First-principles data

Formula  Space group  Method  Result
SrMg2Au4Zn  R-3m  r2SCAN  unit cell volume (hexagonal axes, Z = 3) 493.9 Å³
GaB3As4  P-43m  PBE+D4  unit cell volume (Z = 1) 125.4 Å³
HfZnGe  I4/mmm  r2SCAN  unit cell volume (Z = 4) 203.0 Å³
Mn$_{3}$GeO$_{8}$  C2/m  HSE06  unit cell volume (24 atoms) 219.6 Å³; volume per atom 9.150 Å³
PbZnSSe  Pmm2  r2SCAN  unit cell volume (4 atoms) 113.0 Å³
epsilon-indium monoselenide  -  r²SCAN+rVV10  unit cell volume (Z = 4) 235.5 Å³; volume per atom 29.44 Å³
La$_{3}$RhAg$_{2}$In$_{3}$  P$\bar{6}$2m  r2SCAN  unit cell volume 226.0 Å³; number of atoms in the cell 9
Mg$_{6}$AgGa  I4/mmm  optB86b-vdW  unit cell volume 328.7 Å³; number of atoms in the cell 16
Cu$_{3}$AsSe$_{4}$  I$\bar{4}$2m  PBE  unit cell volume (Z = 2) 355.8 Å³
Pb$_{2}$OSe  I$\bar{4}$2d  HSE06  unit cell volume (Z = 4) 469.3 Å³; volume per atom 29.33 Å³
cadmium phosphorus triselenide  R$\bar{3}$  r²SCAN+rVV10  unit cell volume (hexagonal axes) 744.3 Å³; number of formula units Z 3; volume per atom 24.81 Å³
zirconium nitride  P6$_{3}$/mmc  LDA  unit cell volume 46.61 Å³; number of formula units Z 2; volume per atom 11.65 Å³
CaMnRhP$_{2}$  I$\bar{4}$m2  PBEsol  unit cell volume (10 atoms) 149.5 Å³; volume per atom 14.95 Å³
Fe$_{2}$Co  P$\bar{3}$m1  HSE06  unit cell volume (Z = 1) 35.93 Å³
TaWTi$_{2}$C$_{4}$  Pmm2  LAK  unit cell volume (Z = 1) 89.11 Å³
L21 Ni$_{2}$HfSn  -  PBE0  unit cell volume (Z = 4) 241.8 Å³
IrAl3  P42/mnm  r2SCAN  unit cell volume (16 atoms) 274.1 Å³
SrCaAlNbO$_{6}$  F$\bar{4}$3m  PBEsol  unit cell volume (Z = 4) 458.6 Å³
Ti$_{2}$TaMo$_{3}$  Cmmm  PET-OMAD-S (machine-learned potential)  unit cell volume 188.6 Å³; number of atoms in the cell 12
cubic aluminum phosphide  -  vdW-DF2  unit cell volume (Z = 4) 172.6 Å³
V$_{2}$CAs MAX phase  -  r²SCAN+rVV10  unit cell volume (8 atoms) 93.60 Å³
Hf$_{2}$Ru  P$\bar{3}$m1  r²SCAN-L  unit cell volume (6 atoms) 110.5 Å³; volume per atom 18.41 Å³
LaPdIn$_{4}$Ga$_{2}$  P4/mmm  r2SCAN  unit cell volume (8 atoms) 182.2 Å³
Zr$_{2}$GaN  P6$_{3}$/mmc  r2SCAN  unit cell volume 128.9 Å³; number of atoms in the cell 8